DFT results

| crystal | symmetry | theory | result |
|---|---|---|---|
| RbK2BiCl6 | R3, #146 | r²SCAN+rVV10 | energy above the hull (EAH) 45 meV per atom; atomisation energy per atom 3.19 eV atom⁻¹; ρ_calc 2.86 g/cm^3; formation energy per atom including spin-orbit coupling -1.839 eV atom⁻¹ |
| TlMnBr4 | P-1, #2 | r²SCAN+U+rVV10 | energy above the hull (EAH) 120 meV per atom; ρ_calc 5.28 g/cm^3; formation energy per atom including spin-orbit coupling -0.840 eV atom⁻¹ |